First-principles data

r2SCAN run on W3Al in Pm-3n finished: cell volume V (Z = 2) = 122.6 Å³
PBEsol run on orthorhombic Bi4Cd3Hf4Mg in Amm2, no. 38 finished: unit cell volume = 575.1 Å³, number of formula units Z = 2
CHGNet 0.3.0 (machine-learned potential) run on delta′-NbN in P63/mmc finished: conventional cell volume (4 atoms) = 43.43 Å³
PET-MAD-S 1.6 (machine-learned potential) run on trigonal AsO6PbSb in P312, no. 149 finished: unit cell volume (Z = 1) = 124.2 Å³, volume per atom = 13.80 Å³
LDA run on tetragonal STe2Zn3 in I-4m2, no. 119 finished: conventional cell volume (12 atoms) = 290.9 Å³
PBE run on cubic rubidium auride in Pm-3m, no. 221 finished: cell volume V (Z = 1) = 73.82 Å³
r2SCAN+rVV10 run on orthorhombic CsHO in Pnma, no. 62 finished: conventional cell volume = 213.9 Å³, number of formula units Z = 4
r2SCAN run on tetragonal NdRu2Si2 in I4/mmm, no. 139 finished: volume of the conventional unit cell = 172.8 Å³, number of formula units Z = 2, volume per atom = 17.28 Å³